DFT results

PBE predicts that tetragonal caesium superoxide (I4/mmm, no. 139) (remark: doubtful: it includes the strain energy of another functional's geometry) has a ΔH_f of -0.8 eV per atom. When it is measured, the formation enthalpy is -289.5 kJ/mol, or -1 eV/atom (single crystal, 298 K). r2SCAN+rVV10 predicts that KInBr2 (P21/m, no. 11) has a net magnetization of 0.0 μ_B/atom. r2SCAN+rVV10 gives Nb2SeI6 (C2/c, no. 15) a net magnetization of 0.0 μ_B/atom. PBE gives Li3AgS2 (R-3c, no. 167) a ΔH_f of -1.0 eV per atom.